Computed values

Sc3MgC (Pm-3m)
functional: r2SCAN
electronic DOS at the Fermi energy: 0.47 per eV per atom

BiAsSe3 (P21/m)
functional: r²SCAN+rVV10
ΔE_hull: 66 meV/atom
cohesive energy of the solid: 2.96 eV per atom
density ρ: 6.48 g cm⁻³
ΔHf (incl. SOC): -0.172 eV per atom

AlVSbO6 (P42nm)
functional: r²SCAN+U
average on-site plus induced spin moment μs per V: 1 μ_B

AuAlS2 (R-3m)
functional: LDA
theoretical direct band gap: 1.968 eV

MgAgIn (P-6m2)
functional: r2SCAN
imaginary part of the interband dielectric function at 0.5 eV: 74
imaginary part of the interband dielectric function at 0.75 eV: 39
imaginary part of the interband dielectric function at 1 eV: 19
imaginary part of the interband dielectric function at 1.25 eV: 19
imaginary part of the interband dielectric function at 1.5 eV: 25
imaginary part of the interband dielectric function at 2 eV: 31

NaBaAlS3 (Pnma)
functional: r2SCAN
Na RMS displacement per axis at 0 K: 0.081 Å
Ba RMS displacement per axis at 0 K: 0.041 Å
Al RMS displacement per axis at 0 K: 0.053 Å
S RMS displacement per axis at 0 K: 0.057 Å

Ru4CuAl3 (R-3m)
functional: SevenNet-l3i5 (machine-learned potential)
min. optical phonon freq. at Γ (imag. as negative): 103.5 cm^-1

ErPdSb (F-43m)
functional: vdW-DF3-opt2
elastic stiffness constant C33: 154 GPa
elastic stiffness constant C44: 50.6 GPa
elastic stiffness constant C66: 50.6 GPa